Calculated properties

C4H6O7Sr(10-1) (P21), outermost layer H (out of CH), subsurface 2 O, H, H, O, C, C (out of CH) and H / r2SCAN+rVV10 / out-of-plane displacement of outer hydrogen atoms (positive away from the slab centre): 0.37 Å
ScZrAl2(100) (P4/mmm), outermost layer a half layer of Al, subsurface ScZr / DFT-r2SCAN / out-of-plane displacement of outer aluminum atoms (positive away from the slab centre): -0.21 Å
La3CuSnSe7 (P63), (10-10) surface, ending in Se over Se and La / r2SCAN+rVV10 / out-of-plane displacement of outer selenium atoms (positive away from the slab centre): -0.08 Å
YNiIn2(010) (Cmcm), outermost layer Y, subsurface 2 In / DFT-r2SCAN / out-of-plane displacement of outer yttrium atoms (positive away from the slab centre): -0.29 Å